DFT results

Calculations on As3La2Pt4Sb in P-4m2, tetragonal with DFT-r2SCAN yield a La 5d partial density of states at the Fermi level per eV per La atom of 0.28, a La 4f partial density of states at the Fermi level per eV per La atom of 0.072, a Pt 5d partial density of states at the Fermi level per eV per Pt atom of 0.21, a Sb 5s partial density of states at the Fermi level per eV per Sb atom of 0.033, a Sb 5p partial density of states at the Fermi level per eV per Sb atom of 0.17 and an As 4s partial density of states at the Fermi level per eV per As atom of 0.035. Calculations on IrMgNiSn in I-4m2, tetragonal with DFT-r2SCAN yield a Ni 3d partial density of states at the Fermi level per eV per Ni atom of 0.46, an Ir 5d partial density of states at the Fermi level per eV per Ir atom of 0.38, a Sn 5s partial density of states at the Fermi level per eV per Sn atom of 0.038 and a Sn 5p partial density of states at the Fermi level per eV per Sn atom of 0.29. With DFT-r2SCAN, we obtain for AlCe in Cmcm, orthorhombic a Ce 5d partial density of states at the Fermi level per eV per Ce atom of 0.55, a Ce 4f partial density of states at the Fermi level per eV per Ce atom of 0.87 and an Al 3p partial density of states at the Fermi level per eV per Al atom of 0.21. Calculations on Y2Cu6Al in P-3m1 with DFT-r2SCAN yield an Y 4d partial density of states at the Fermi level per eV per Y atom of 0.76, a Cu 3d partial density of states at the Fermi level per eV per Cu atom of 0.094 and an Al 3p partial density of states at the Fermi level per eV per Al atom of 0.47.